Simulation summary

formula & functional & remark & calculated slab gap [eV] \\
\hline
amorphous SiO2/largely crystalline HfO2 with an oxide layer of Mo, at 3.6×10¹⁴ cations/cm² & r2SCAN with HSE06's opening & a learned potential made the glass; this method failed its lab check & 3.310 \\
a-SiO$_{2}$/largely crystalline HfO$_{2}$ with an oxide layer holding 10.9×10¹⁴ Ta cations per cm² & r2SCAN with HSE06's opening & a learned potential made the glass; this method failed its lab check & 4.536 \\